When tetragonal ordered IrHg₀.₅Zn₀.₅In₂ (No. 84) (temperature: 600, bands: hse06, carriers: holes, doping: 19) is calculated with strained cells' levels (r2SCAN, without spin-orbit coupling), the deformation potential E_def of the valence band is 2.2 eV. We ran strained cells' levels (r2SCAN, without spin-orbit coupling) on monoclinic ordered Hg₀.₂₅Cd₀.₅Zn₀.₂₅Sb (No. 4) (temperature: 600, bands: hse06, carriers: holes, doping: 19) and found that its deformation potential E_def of the valence band is 2.2 eV. When tetragonal AgCuB₂Se₄ (No. 82) (temperature: 900, bands: hse06, carriers: holes, doping: 19) is calculated with strained cells' levels (r2SCAN, without spin-orbit coupling), the deformation potential E_def of the valence band is 1.5 eV. When trigonal CaCd₂Sb₂ (No. 164) (temperature: 600, bands: hse06, carriers: holes, doping: 19) is calculated with strained cells' levels (r2SCAN, without spin-orbit coupling), the deformation potential E_def of the valence band is 2.2 eV. We ran strained cells' levels (r2SCAN, without spin-orbit coupling) on orthorhombic BiGeTe₃ (No. 36) (temperature: 900, bands: hse06, carriers: holes, doping: 19) and found that its deformation potential E_def of the valence band is 4.2 eV. We ran strained cells' levels (r2SCAN, without spin-orbit coupling) on triclinic TeSe₃O (No. 1) and found that its deformation potential E_def of the valence band is 1.6 eV.